DFT results

orthorhombic Ca2KCsP2 (space group #47) | DFT (LDA) | volume of the conventional unit cell: 201.8 Å³ | number of formula units Z: 1 | volume per atom: 33.64 Å³
cubic PdYGe (space group #216) | PET-MAD-S 1.6 (machine-learned potential) | volume of the conventional unit cell (12 atoms): 261.4 Å³